DFT results

Formula, Method, Thermopower of the undoped material at 600 K assuming DOS-proportional scattering [uV/K], Thermopower of the undoped material at 900 K assuming DOS-proportional scattering [uV/K]
orthorhombic AsZn, HSE06 + spin-orbit coupling, 64, 65